Calculations on BaB2C5 (space group C2) with GGA-PBEsol yield a conventional cell volume (Z = 4) of 420.2 Å³.

With SevenNet-0 (machine-learned potential), we obtain for Cr3Hf2ZrN6 (space group Amm2) a conventional cell volume of 252.6 Å³ and a number of atoms in the cell of 24.

Calculations on Ti3Ir3GeSi2 (space group P-62m) with DFT-LDA yield a conventional cell volume of 128.5 Å³ and a number of atoms in the cell of 9.

With GGA-PBEsol, we obtain for MnFe3Co2Pt4 (space group Pmm2) (remark: doubtful) a conventional cell volume of 127.6 Å³ and a number of atoms in the cell of 10.

With r²SCAN, we obtain for HfMoSi (space group Pnma) a conventional cell volume (12 atoms) of 197.4 Å³.

With WC, we obtain for HfTa2C2 (space group Immm) a conventional cell volume (10 atoms) of 135.5 Å³.

Calculations on Si2CGe (space group R3m) with CHGNet 0.3.0 (machine-learned potential) yield a conventional cell volume (hexagonal axes, 12 atoms) of 175.1 Å³.

With r²SCAN, we obtain for MgTaO3 (space group I-4m2) a conventional cell volume (Z = 2) of 116.6 Å³ and a volume per atom of 11.66 Å³.

Calculations on Li3SbSeS3 (space group Cm) with r²SCAN yield a conventional cell volume (Z = 2) of 362.1 Å³.

With GGA-PBEsol, we obtain for Co3Ir2Ga4Al2 (space group P-3m1) a conventional cell volume of 146.6 Å³ and a number of atoms in the cell of 11.

Calculations on Ti9W2O24 (space group C2/m) with r2SCAN+U yield a conventional cell volume (140 atoms) of 1683 Å³.

Calculations on Mn6MoW2 (space group Fmmm) with r²SCAN (remark: doubtful) yield a conventional cell volume (36 atoms) of 512.7 Å³.

Calculations on CeCu2Pb2 (space group I4/mmm) with GGA-PBEsol yield a conventional cell volume of 220.9 Å³ and a number of formula units Z of 2.

With HSE06+D3, we obtain for chalcopyrite ZnGeP2 (space group I-42d) a conventional cell volume (16 atoms) of 310.1 Å³.

Calculations on Sc2As (space group P4/nmm) with MACE-MPA-0 (machine-learned potential) yield a conventional cell volume of 119.2 Å³ and a number of formula units Z of 2.

Calculations on CuAl2BiSe2 (space group I-4m2) with r²SCAN yield a conventional cell volume (12 atoms) of 297.7 Å³.

Calculations on W2Pt4Ni3 (space group C2/m) with PET-OMat-S (machine-learned potential) yield a conventional cell volume (18 atoms) of 252.0 Å³ and a volume per atom of 14.00 Å³.

Calculations on SrSnSe2 (space group Pm) with r2SCAN+rVV10 yield a conventional cell volume of 111.1 Å³ and a number of atoms in the cell of 4.

Calculations on Rb2TlI3 (space group Immm) with HSE yield a conventional cell volume (Z = 2) of 591.3 Å³ and a volume per atom of 49.27 Å³.

With r²SCAN, we obtain for CrGeAsO (space group Pmc21) a conventional cell volume (8 atoms) of 133.2 Å³.

With r²SCAN, we obtain for K4PbGe3 (space group I-4) a conventional cell volume (Z = 8) of 2144 Å³.

Calculations on PdInGa3 (space group P2_1/m) with r²SCAN yield a conventional cell volume (Z = 2) of 183.1 Å³.

With r²SCAN, we obtain for SrGeTeO6 (space group P312) a conventional cell volume of 121.6 Å³, a number of formula units Z of 1 and a volume per atom of 13.51 Å³.

Calculations on In3GaTe2Se2 (space group C2) with PET-MAD-S 1.6 (machine-learned potential) yield a conventional cell volume of 487.5 Å³ and a number of formula units Z of 2.